Simulation summary

r²SCAN predicts that half-Heusler NbRuSb in F-43m has a unit-cell volume of 233.9 Å³ and a number of formula units Z of 4.